r2SCAN+rVV10 predicts that Ag2MgGeS4 (I-4) has an energy of formation of -0.64 eV/atom. r²SCAN predicts that CaPb3 (1 1 0) (No. 221) (outermost layer CaPb, subsurface 2 Pb and, on the other side, outermost layer 2 Pb, subsurface CaPb) has a mean surface energy of 0.54 J/m² and a mean tensile surface stress averaged over directions of 0.8 N/m. r²SCAN predicts that Ca5Sn4 (No. 12) has a resistivity times mean free path along worst axis of 161 ×10⁻¹⁶ Ω m². r²SCAN gives CuAgZn2 (No. 119) a mean Bader charge (Cu) of -0.09 e, a mean Bader charge (Ag) of -0.35 e and a mean Bader charge (Zn) of 0.22 e. r²SCAN predicts that Ba6Cd2In (No. 69) has a reflectance (450 nm) of 43 %, a reflectance (550 nm) of 53 %, a reflectance (633 nm) of 61 % and a reflectance (650 nm) of 60 %. r²SCAN predicts that K7SrGd2B15O30 (No. 155) has a field gradient Vzz (Sr) of -12.1 ×10²¹ V/m², a field gradient's asymmetry (Sr) of 0.00, a quadrupole coupling size (Sr) of 89.6 MHz, a highest NQR line (Sr) of 14.9 MHz, a field gradient Vzz (Gd) of -8.95 ×10²¹ V/m² and a field gradient's asymmetry (Gd) of 0.00. r²SCAN predicts that BaNiPtGe2 (No. 119) has a states at the Fermi level of 0.57 per eV per atom. HSE06 gives Cu2MgSiTe2S2 (No. 5) a calculated least direct gap of 2.21 eV and a calculated band gap with spin-orbit coupling of 2.11 eV.